Calculated properties

[HSE06] SiAs4Se8 [P-4]: calculated min. direct gap = 2.03 eV
[HSE06] C₁₂H₁₇NO₃ [P1̄, #2]: calculated min. direct gap = 4.90 eV, bandgap calculated with spin–orbit coupling (SOC) = 4.87 eV